Simulation summary

Within r2SCAN + SOC, Br4 Fr5 H1 in I4/mmm, tetragonal is found to have a valence spin splitting of 0.00 meV, a valence spin splitting coefficient α of 0.00 eV Å, a conduction spin splitting of 0.00 meV and a conduction spin splitting coefficient α of 0.00 eV Å.

manganese oxide (MnO2) in Pbcn, orthorhombic was studied in r2SCAN+U, where its density equals 5.28 g/cm³ and its energy above competing phases equals 18 meV/atom. In experiments on MnO2 (pyrolusite, P42/mnm), the density is 5.06 g/cm³ (single crystal).

Within DD-r2SCANH with spin-orbit coupling, Ruddlesden-Popper Ba2SnO4 in I4/mmm is found to have a computed band gap of 5.5 eV.

Within PBEsol on HSE06 bands, n-type conduction in chalcopyrite CuGaS2 in I-42d, tetragonal is found to have a density of states mass of all valleys at 300 K of 0.20 m_e, an effective density of states at 300 K of 0.22 ×10¹⁹ per cm³, a modelled Seebeck coefficient at 1e18 per cm3 at 300 K of -240 μV/K, a modelled highest power factor at 300 K of 8.9 μW/(cm K²), an electronic permittivity of 6.80 and a static permittivity of 9.2.

The (10-10) surface of lanthanum indium oxide (LaInO3) in P6_3cm, hexagonal (O-terminated, with LaInO, O and LaInO3 beneath, from the bulk band edges) was studied in r²SCAN, where its surface ionization energy equals 5.5 eV.

Within r2SCAN+U shifted to the HSE06 gap, F2 O1 V1 in P1, triclinic is found to have a refractive index at long wavelengths of 1.85, an electronic permittivity of 3.43, a refractive index at 589 nm of 1.92, a birefringence at long wavelengths of 0.457, a birefringence at 589 nm of 0.515 and a Abbe number of 16.

Within HSE, C16H18RuS2 in P-1 is found to have a computed least direct gap of 2.94 eV and a computed band gap with spin-orbit coupling of 2.91 eV.

chromium tantalum oxide (CrTaO4) in P2/c, monoclinic was studied in r²SCAN, where its energy of formation equals -2.8 eV per atom.

intermetallic ZrCo2Ga5 in I4/mmm, tetragonal was studied in r²SCAN, where its electrons per atom (filled shells, Ga 4p) equals 2.1 and its band centre from the Fermi level (filled shells, Ga 4p) equals -4.09 eV.

Within r2SCAN with HSE06 band edges, a titanium interstitial in LiNbO3-type ZnTiO3 (remark: further charges may be stable) is found to have a unpaired electrons (charge +4) of 0.00, a unpaired electrons (charge +3) of 1 and a unpaired electrons (charge +2) of 0.00.

intermetallic Mn3Al4 in C2/m, monoclinic was studied in r²SCAN, where its log moment slope with log volume equals 1.48 and its hydrostatic bulk modulus equals 70.9 GPa.

Within r²SCAN, yttrium nickel gold arsenide (Y2Ni4AuAs3) in P-4m2, tetragonal is found to have a volume of 16 Å³ per atom.